{"formula": "Sr2Mo2NO5", "sg": "P4/mmm", "xc": "HSE", "unit-cell volume [Å³]": 123.1, "number of atoms in the cell": 10}
{"formula": "Cs3TlNp3Se8", "sg": "R-3m", "xc": "r2SCAN+rVV10", "volume of the conventional unit cell (hexagonal axes, Z = 3) [Å³]": 1570}
{"formula": "NbAuIn2", "sg": "P4/mmm", "xc": "HSE", "volume of the unit cell [Å³]": 76.86, "number of atoms in the cell": 4}
{"formula": "ErNb3C4", "sg": "P2/c", "xc": "r²SCAN", "unit-cell volume [Å³]": 192.5, "number of formula units Z": 2, "volume per atom [Å³]": 12.03}
{"formula": "Li3GeSb3Te7", "sg": "R3", "xc": "r²SCAN", "unit cell volume (hexagonal axes) [Å³]": 1220, "number of atoms in the cell": 42, "volume per atom [Å³]": 29.04}
{"formula": "Ga2AlBP4", "sg": "R3m", "xc": "PET-OMat-S (machine-learned potential)", "cell volume (hexagonal axes, 24 atoms) [Å³]": 443.9}
{"formula": "WCo2Al", "sg": "P4/mmm", "xc": "MACE-MPA-0 (machine-learned potential)", "cell volume V (Z = 1) [Å³]": 49.15}
{"formula": "BaSrTa2O6", "sg": "P4/mmm", "xc": "vdW-DF2", "volume of the unit cell (10 atoms) [Å³]": 144.1}
{"formula": "LiYSiO4", "sg": "P21/c", "xc": "r²SCAN", "volume of the conventional unit cell (28 atoms) [Å³]": 332.1}
{"formula": "MoO3·H2O", "sg": "P1", "xc": "r2SCAN+rVV10", "unit cell volume [Å³]": 75.81, "number of formula units Z": 1, "volume per atom [Å³]": 10.83}
{"formula": "Ca4PdAg", "sg": "P4/mcc", "xc": "DFT-LDA", "unit cell volume (12 atoms) [Å³]": 316.2, "volume per atom [Å³]": 26.35}
{"formula": "WMoS4", "sg": "Cm", "xc": "rev-vdW-DF2", "unit-cell volume (12 atoms) [Å³]": 215.4}
{"formula": "K3FeO4 (potassium ferrate(V))", "sg": "I-42m", "xc": "r²SCAN", "volume of the unit cell (16 atoms) [Å³]": 297.4, "volume per atom [Å³]": 18.59}
{"formula": "CePd2Al7", "sg": "Cmmm", "xc": "r²SCAN", "unit-cell volume [Å³]": 353.2, "number of atoms in the cell": 20}
{"formula": "NaAgPtCl6", "sg": "P312", "xc": "r2SCAN+rVV10", "volume of the conventional unit cell (9 atoms) [Å³]": 219.5}
{"formula": "Fr2PtH2", "sg": "I4/mmm", "xc": "r²SCAN", "unit-cell volume (10 atoms) [Å³]": 278.2, "volume per atom [Å³]": 27.82}